Simulation summary

1. Ba2CaCu2ZnO6 (space group P4/mmm): PBEsol lowest optical phonon at the zone centre (negative if imaginary) 47.74 cm⁻¹
2. Al4InP2Sb3 (space group Imm2), under uniaxial strain of +1.5% in the [001] direction: vdW-DF2 volume 29 Å³/atom
3. EuZn5 (space group P6/mmm): r2SCAN magnetic moment 0.0 μB/atom
4. WMo3Se8 (space group P-6m2), -2% biaxial strain in the (0001) plane: rev-vdW-DF2 (remark: doubtful) hole mass (harmonic mean over directions) 1.224 m_e
5. WNi4Pd (space group F-43m): r2SCAN interband ε2 (0.5 eV) 99, interband ε2 (0.75 eV) 84, interband ε2 (1 eV) 78, interband ε2 (1.25 eV) 60, interband ε2 (1.5 eV) 47, interband ε2 (2 eV) 38
6. Ge2Sb2Se5 (space group P-3m1): r2SCAN with spin–orbit coupling (remark: The undoped crystal's own electrons and holes change the coefficient by 10 μV/K or more up to 10²⁰ per cm³ at 300 K, up to 10²⁰ at 600 K and up to 10²⁰ at 900 K, and the second set's often at heavier doping and lower temperature too. Those values, of which some even have their sign reversed, hang on the overlap, and on giving electrons and holes the same relaxation time. r2SCAN can close a real gap. HSE06 gives these bands no gap) undoped conductivity over relaxation time (a, 300 K) 11 ×10¹⁸ per Ω m s, undoped conductivity over relaxation time (a, 600 K) 17 ×10¹⁸ per Ω m s, undoped conductivity over relaxation time (a, 900 K) 22 ×10¹⁸ per Ω m s, undoped conductivity over relaxation time (c, 300 K) 8.4 ×10¹⁸ per Ω m s, undoped conductivity over relaxation time (c, 600 K) 11 ×10¹⁸ per Ω m s, undoped conductivity over relaxation time (c, 900 K) 13 ×10¹⁸ per Ω m s
7. Cr3Ir5 (space group Amm2): r2SCAN states at the Fermi level 0.61 per eV per atom
8. La3CoWO6S3 (space group P6_3/m): HSE06 calculated band gap 2.0 eV
9. Mn2ZnSb2 (space group Amm2): r2SCAN largest atomic moment 4.10 μB, magnetisation 0.00 T, size of the spin polarisation at Fermi level 0.00 %, lead of parallel spins over the best other order -20 meV per magnetic atom
10. Mg3Ga (space group Pm-3m): r2SCAN+rVV10 calculated band gap 0.0 eV
11. KNaPaI6 (space group P-31c): r2SCAN+rVV10 energy above hull 25 meV/atom, cohesive energy 3.30 eV/atom, density 4.36 g/cm³, formation energy with spin-orbit coupling -1.322 eV/atom
12. CsMnGaF6 (space group Imma): r2SCAN+U hole mass (along b) 26 m_e
13. HfB2O5 (space group P2_1/c), element: Hf: r2SCAN, with a core hole mean Hf 4f7/2 binding energy with a core hole 15.04 eV, range of the Hf 4f7/2 binding energies over the sites 0.00 eV
14. KTl2Rh3F12 (space group R-3m): r2SCAN field gradient Vzz (Rh) -9.83 ×10²¹ V/m², field gradient's asymmetry (Rh) 0.03
15. YPtGe (space group P-6m2): r2SCAN states at the Fermi level 0.48 per eV per atom
16. RbSbS2 (space group P-1), Sb on S's site, site 2i at 0.29 0.38 0.62: r2SCAN+rVV10 with HSE06 band edges emission width at 300 K (hole capture at charge -1) 0.38 eV
17. SnSb2Te4 (space group R-3m), Cd on the Sb site, 1 in every 8 substituted: r2SCAN (remark: doubtful: it includes the strain energy of another functional's geometry) substitution energy -0.5 eV
18. Sc6Ag5Sn (space group Immm): r2SCAN formation energy -0.3 eV/atom
19. CoPS3 (space group C2/m): vdW-DF3-opt2 formation energy -0.3 eV/atom
20. BaLu2O4 (space group Pnma), electrons: HSE06 with spin–orbit coupling Seebeck coefficient at 900 K (doping 1e+18 per cm³) -584 μV/K, Seebeck coefficient at 900 K (doping 1e+19 per cm³) -387 μV/K, Seebeck coefficient at 900 K (doping 1e+20 per cm³) -198 μV/K, Seebeck coefficient at 900 K (doping 1e+21 per cm³) -61 μV/K
21. dipotassium dimolybdate (space group P-1): r2SCAN+rVV10 formation energy -2.3 eV/atom
22. AgNiO(AsO4) (space group P-1): r2SCAN+U shifted to the HSE06 gap calculated onset above band gap 0.12 eV, onset of direct absorption at 10 per μm 1.96 eV, efficiency of an ideal solar cell 0.5 μm thick by direct absorption 22.4 %
23. La3Ir2In4 (space group P-6): r2SCAN formation energy -0.7 eV/atom
24. TaCoPd (space group Cmcm): r2SCAN states at the Fermi level per eV per atom of its element (Ta 5d) 0.52, states at the Fermi level per eV per atom of its element (Co 3d) 0.44, states at the Fermi level per eV per atom of its element (Pd 4d) 0.16
25. BeZnCd2SeTe3 (space group Amm2): AM05+U volume 28 Å³/atom
26. Se2F (space group P1): r2SCAN+rVV10 electron effective mass 0.61 m_e
27. Ti3Cu4Ga4 (space group Immm): r2SCAN bulk modulus 135 GPa
28. NiAs-type chromium(II) telluride: r2SCAN electrons per atom (filled shells, Cr 3d) 4.9, band centre from the Fermi level (filled shells, Cr 3d) -2.22 eV, electrons per atom (filled shells, Te 5s) 1.8, band centre from the Fermi level (filled shells, Te 5s) -12.09 eV, electrons per atom (filled shells, Te 5p) 4.6, band centre from the Fermi level (filled shells, Te 5p) -3.82 eV
29. Al2Ti2O7 (space group C2/c), under uniaxial strain of +0.75% in the [001] direction: PET-OMAD-S (machine-learned potential) volume 12 Å³/atom
30. Pt6Sn5 (space group C2/c): PBEsol bulk modulus 154 GPa
31. CoGa2O4 (space group Imma), at 300 K: r2SCAN+U lattice thermal conductivity (a) 28 W/(m K), lattice thermal conductivity (b) 28 W/(m K), lattice thermal conductivity (c) 28 W/(m K) [measured: CoGa2O4 (spinel, Fd-3m): thermal conductivity 13.4 W/(m K) (single crystal, 298 K)]
32. Rb4CaBr6 (space group R-3c): r2SCAN with spin–orbit coupling valence spin splitting 0.00 meV, valence spin splitting coefficient α 0.00 eV Å, conduction spin splitting 0.00 meV, conduction spin splitting coefficient α 0.00 eV Å